{"compound": "trigonal BaMg5As4", "space_group": "P-3m1, trigonal", "system": "at 300 K", "method": "r2SCAN", "percentage ratio of third-order to harmonic forces under classical thermal sampling": 20, "percentage contribution of four-phonon processes to the scattering of heat-carrying phonons": 18, "percentage of lattice thermal conductivity from wave-like tunnelling": 14}
{"compound": "orthorhombic SrCaMgAs2", "space_group": "Cmc2_1, orthorhombic", "system": "at 600 K", "method": "r²SCAN+rVV10", "percentage ratio of third-order to harmonic forces under classical thermal sampling": 24, "percentage contribution of four-phonon processes to the scattering of heat-carrying phonons": 14, "percentage of lattice thermal conductivity from wave-like tunnelling": 13}
{"compound": "tetragonal BaMn2V2O8", "space_group": "I4_1/acd, tetragonal", "system": "at 300 K", "method": "r²SCAN+U", "percentage ratio of third-order to harmonic forces under classical thermal sampling": 15, "percentage contribution of four-phonon processes to the scattering of heat-carrying phonons": 7, "percentage of lattice thermal conductivity from wave-like tunnelling": 29}
{"compound": "TlDyS2", "space_group": "R-3m", "system": "at 300 K", "method": "r²SCAN+rVV10", "percentage ratio of third-order to harmonic forces under classical thermal sampling": 20, "percentage contribution of four-phonon processes to the scattering of heat-carrying phonons": 20, "percentage of lattice thermal conductivity from wave-like tunnelling": 4}
{"compound": "tetragonal Pt2SeS", "space_group": "P-4m2, tetragonal", "system": "at 300 K", "method": "r2SCAN", "percentage ratio of third-order to harmonic forces under classical thermal sampling": 14, "percentage contribution of four-phonon processes to the scattering of heat-carrying phonons": 9, "percentage of lattice thermal conductivity from wave-like tunnelling": 0.00}
{"compound": "orthorhombic MgSeO3", "space_group": "Pnma, orthorhombic", "system": "at 600 K", "method": "r2SCAN", "percentage ratio of third-order to harmonic forces under classical thermal sampling": 20, "percentage contribution of four-phonon processes to the scattering of heat-carrying phonons": 8, "percentage of lattice thermal conductivity from wave-like tunnelling": 17}
{"compound": "CuMoO4", "space_group": "P-1", "system": "at 600 K", "method": "r2SCAN", "percentage ratio of third-order to harmonic forces under classical thermal sampling": 21, "percentage contribution of four-phonon processes to the scattering of heat-carrying phonons": 27, "percentage of lattice thermal conductivity from wave-like tunnelling": 19}
{"compound": "stannite Cu2CoSnS4", "system": "at 300 K", "method": "r2SCAN", "percentage ratio of third-order to harmonic forces under classical thermal sampling": 21, "percentage contribution of four-phonon processes to the scattering of heat-carrying phonons": 15, "percentage of lattice thermal conductivity from wave-like tunnelling": 1}
{"compound": "D022 TaAl3", "space_group": "I4/mmm", "system": "at 300 K", "method": "r2SCAN", "percentage ratio of third-order to harmonic forces under classical thermal sampling": 11, "percentage contribution of four-phonon processes to the scattering of heat-carrying phonons": 5, "percentage of lattice thermal conductivity from wave-like tunnelling": 0.00}
{"compound": "trigonal Mg2ZnO3", "space_group": "P-3m1, trigonal", "system": "at 300 K", "method": "r2SCAN", "percentage ratio of third-order to harmonic forces under classical thermal sampling": 15, "percentage contribution of four-phonon processes to the scattering of heat-carrying phonons": 9, "percentage of lattice thermal conductivity from wave-like tunnelling": 4}
{"compound": "orthorhombic Na2BO2(OH)", "space_group": "Pnma, orthorhombic", "system": "at 300 K", "method": "r2SCAN", "percentage ratio of third-order to harmonic forces under classical thermal sampling": 15}
{"compound": "rhombohedral Ba4Mn3TiO12", "space_group": "R-3m, rhombohedral", "system": "at 300 K", "method": "r²SCAN+U", "percentage ratio of third-order to harmonic forces under classical thermal sampling": 14, "percentage contribution of four-phonon processes to the scattering of heat-carrying phonons": 6, "percentage of lattice thermal conductivity from wave-like tunnelling": 10}